{"formula": "AgSn2As3", "sg": "Cc", "case": "(010) surface", "xc": "the study of adsorption in HSE06+D4 (starting from r2SCAN+rVV10's structures)", "HSE06-D4 adsorption energy of COOH [eV]": -0.72, "HSE06+D4 adsorption energy difference (COOH minus HCOO) [eV]": 0.31, "HSE06-D4 adsorption energy of HCOO [eV]": -1.03}